First-principles data

| compound | symmetry | method | result |
|---|---|---|---|
| BaMgN12 | F222 | r2SCAN meta-GGA | cell volume V (Z = 4) 787.5 Å³ |
| Ta3Pb3SeS5 | P31m | DFT-LDA | conventional cell volume 254.7 Å³; number of formula units Z 1 |
| HfZr$_{3}$S$_{8}$ | P$\bar{4}$m2, tetragonal | SevenNet-l3i5+D3(BJ) (machine-learned potential) | cell volume 246.4 Å³; number of formula units Z 1; volume per atom 20.53 Å³ |
| epsilon-NiIn | - | r2SCAN meta-GGA | unit-cell volume (6 atoms) 102.1 Å³ |